Calculations on demicheleite-(Cl) (BiSCl) [Pnma] with HSE06+D3 yield a conventional cell volume (12 atoms) of 293.5 Å³.
Calculations on Ca$_4$Pt$_2$Zn$_3$ [C2/m, monoclinic] with r2SCAN meta-GGA yield a conventional cell volume of 425.0 Å³, a number of formula units Z of 2 and a volume per atom of 23.61 Å³.
With r2SCAN meta-GGA, we obtain for Mg$_2$TiIr$_2$ [I4/mmm, tetragonal] a conventional cell volume (10 atoms) of 159.2 Å³.
Calculations on CsMn2F6 [Fd-3m] with DFT (PBE) yield a conventional cell volume of 1230 Å³ and a number of formula units Z of 8.
Calculations on Pb3CdO4 [P63/m] with r2SCAN meta-GGA yield a conventional cell volume of 363.0 Å³ and a number of formula units Z of 2.
With r2SCAN meta-GGA, we obtain for Ba$_2$Ga$_4$SeS$_3$Te$_4$ [Pm, monoclinic] a conventional cell volume of 448.2 Å³ and a number of formula units Z of 1.
With PET-OMAD-S (machine-learned potential), we obtain for Hf2ZrO6 [P-3m1] a conventional cell volume (9 atoms) of 95.89 Å³.
With PET-MAD-S 1.6+D3(BJ) (machine-learned potential), we obtain for GeSiO4 [Cmmm] a conventional cell volume of 101.7 Å³ and a number of formula units Z of 2.